DFT-PBEsol gives M-type LuTaO4 (C2/c) (-2.4% biaxial strain in the (001) plane, other dimensions held) (remark: without LO-TO splitting) an ω_max(Γ) of 840 1/cm.

DFT-r2SCAN gives Co10OsB3 (Fm-3m) a ΔEf of -0.04 eV/atom.

DFT-r2SCAN gives Ba3Cu4As4 (C2/m) an elastic modulus c11 of 87.9 GPa, an elastic modulus c12 of 32.3 GPa, an elastic modulus c13 of 20.7 GPa, an elastic modulus c22 of 141 GPa, an elastic modulus c23 of 26.3 GPa and an elastic modulus c33 of 56.9 GPa.

DFT-r2SCAN predicts that La2Cu3ZnGa4 (P-4m2) has a lanthanum electric field gradient (Vzz) of 6.50 ×10²¹ V/m², an asymmetry parameter η of the La EFG tensor of 0.24, a magnitude of CQ(La) of 32.4 MHz, a highest La NQR frequency of 6.89 MHz, a zinc electric field gradient (Vzz) of -2.45 ×10²¹ V/m² and an asymmetry parameter η of the Zn EFG tensor of 0.00.

r²SCAN+U gives FeBi2F8 (C2/m, No. 12) an elastic modulus c44 of 26.0 GPa, an elastic modulus c55 of 47.9 GPa, an elastic modulus c66 of 12.8 GPa, an elastic modulus c15 of 3.2 GPa, an elastic modulus c25 of 33.7 GPa and an elastic modulus c35 of 27.9 GPa.

DFT-r2SCAN predicts that In2MgLa2 (P4/mbm, No. 127) has an indium electric field gradient (Vzz) of -14.8 ×10²¹ V/m², an asymmetry parameter η of the In EFG tensor of 0.32, a magnitude of CQ(In) of 276 MHz and a highest In NQR frequency of 45.6 MHz.

DFT-r2SCAN predicts that Zn3Rh4Mn (Pmmm, No. 47) has a DOS at EF of 0.55 per eV per atom.

DFT-r2SCAN predicts that cadmium thiogallate (Ga2CdS4) (T = 300 K) has a phonon thermal conductivity (κph) of 7.3 W m-1 K-1, an isotopically pure lattice thermal conductivity of 7.5 W m-1 K-1, a lattice thermal conductivity of a polycrystal with 100 nm grains of 3.3 W m-1 K-1, a lattice heat diffusivity of 4.5 mm²/s, a CV per unit volume of 1.63 MJ/(m³ K) and an anharmonic linewidth/frequency (heat-capacity-weighted, %) of 1.0.

SG4 predicts that AlAgCl4 (I-4, No. 82) has a compression modulus of 3 GPa.

r²SCAN+U predicts that W2Mn2LaSr3O12 (P21, No. 4) has a b-axis electron effective mass of 0.82 m₀ and an electron effective mass along a of 1.1 m₀.

GW (G₀W₀@r²SCAN) gives Cu3PSe2S2 (Pmn21, No. 31) a quasiparticle weight at the valence band maximum of 0.72 and a Z_CBM of 0.76.

DFT-r2SCAN gives W2Ta5 (R-3m, No. 166) a lattice parameter a of 4.631 Å, a c lattice constant of 19.60 Å, a crystal density of 17.41 g cm⁻³ and a mean distance to the closest neighbouring atom of 2.745 Å.

r²SCAN+rVV10 predicts that 47.3HfO2·22.1La2O3·20.6Al2O3·9.9Y2O3 glass (remark: a learned potential made the glass) has a mass per unit volume of 6.345 g cm⁻³, an E-modulus of 102.338 GPa, a mean number of nearest neighbours around a cation of 5.938, an avg. bond length of 2.202 Å and a formation energy of -3.622 eV/atom.

DFT (LDA) gives Al4Co5 (I4/mmm, No. 139) (-1.5% equibiaxial strain in (001)) a DOS within ~0.2 eV of EF of 1.174 states/eV per atom, a spin polarization near the Fermi level of -36.44 % and a maximum spin magnetic moment on a single atom of 0.452 Bohr magnetons.

DFT-r2SCAN gives Ga2RuNiY (I-4m2, No. 119) a compression modulus of 123 GPa.

DFT-r2SCAN gives a (10-11) slab of Zn2SrAs2 (P-3m1, No. 164) a γ_surf of 0.43 J/m².

r²SCAN+SOC predicts that RbLiAc2O4 (Cmcm) has a r2SCAN+SOC band gap of 3.30 eV.

r²SCAN+rVV10 predicts that cubic NaF(100)/rhombohedral Ba3As2O8(01-12) has a work of interfacial separation of 0.481 J/m², a minimum atom–atom distance between film and substrate of 2.20 Å and an interface dipole potential step ΔV of -0.448 eV.

DFT-r2SCAN gives MoWBiNaO8 (I-4, No. 82) a mean Bader atomic volume of sodium of 8.2 Å3, a mean Bader atomic volume of bismuth of 16.4 Å3, a mean Bader atomic volume of tungsten of 10.1 Å3, a mean Bader atomic volume of molybdenum of 9.7 Å3 and a mean Bader atomic volume of oxygen of 14.3 Å3.

r²SCAN+rVV10 predicts that F (C2/m, No. 12) (under an applied pressure of 3 GPa) has an atomic volume of 11.0 A^3/atom.

DFT-HSE06 predicts that Pa2Tl3LiTe6 (C2/m, No. 12) has a calculated bandgap of 1.54 eV.

r²SCAN+rVV10 gives Y2Bi2O (C2/m) an interband ε2 averaged over 800–2500 nm of 10.

MACE-MPA-0 (machine-learned potential) predicts that GaInSc3N5 (Imm2, No. 44) (-3% equibiaxial strain in (001)) has an atomic volume of 11.0 A^3/atom.

GFN1-xTB (tight binding) predicts that GeC (P63/mmc) (remark: doubtful: it relaxed to a cell whose proportions differ from the given one's by over 8%) has an atomic volume of 19.2 A^3/atom.

DFT-r2SCAN predicts that Ti4GeC3 MAX phase has a crystal density of 5.31 g cm⁻³, an energy relative to the most stable decomposition products of -3 meV per atom, a cohesion energy of 6.64 eV/atom and a total DOS at the Fermi energy of 0.30 per eV per atom.

r²SCAN+rVV10 gives MoNbSe4 (P-6m2, No. 187) a ΔEf of -0.87 eV/atom.

DFT-r2SCAN predicts that Al4PtPd3 (R3, No. 146) has a reflectance trough wavelength of 510 nm and a dip reflectance of 39 %.

OFR2 gives NiFe7 (Fm-3m, No. 225) (remark: not the ground state) a DOS within ~0.2 eV of EF of 1.113 states/eV per atom, a spin polarization near the Fermi level of -74.04 % and a maximum spin magnetic moment on a single atom of 2.657 Bohr magnetons.

DFT-r2SCAN predicts that AuRa2 (Pnnm, No. 58) has an intraband plasma frequency of 2.56 eV, an RMS Fermi velocity of 4.17 ×10⁵ m/s, a resistivity–mean free path product (ρλ) of 33.8 ×10⁻¹⁶ Ω m², a plasma frequency along the direction where it is lowest of 2.02 eV, a highest plasma frequency ωp in any direction of 2.89 eV and a product of resistivity and electron mean free path along the most favourable axis of 29.3 ×10⁻¹⁶ Ω m².

DFT-r2SCAN predicts that BeLiSb (P63mc, No. 186) (T = 600 K) has a phonon thermal conductivity in the a direction inside one 100 nm grain of 3.0 W m-1 K-1, a single-grain lattice thermal conductivity κl (b axis, 100 nm grain) of 3.0 W m-1 K-1 and a c-axis lattice thermal conductivity of a single 100 nm grain of 3.2 W m-1 K-1.

DFT-PBEsol gives a (001) thin film of Fe2NiSe4 (roughly 10 Å in thickness, outermost Se sites occupied by S) a mean distance to the closest neighbouring atom of 2.234 Å, a vertical distance between the top and bottom atoms of 9.638 Å and a distance from a substituted site to the nearest host atom in the film of 2.066 Å.

r²SCAN+U gives CoErO3 (Pnma, No. 62) a phonon contribution to the Helmholtz free energy (T = 50 K) of 71 meV per atom, a phonon contribution to the Helmholtz free energy (T = 100 K) of 70 meV per atom, a phonon contribution to the Helmholtz free energy (T = 200 K) of 62 meV per atom, a phonon contribution to the Helmholtz free energy (T = 298 K) of 48 meV per atom, a phonon contribution to the Helmholtz free energy (T = 600 K) of -32 meV per atom and a phonon contribution to the Helmholtz free energy (T = 1000 K) of -192 meV per atom.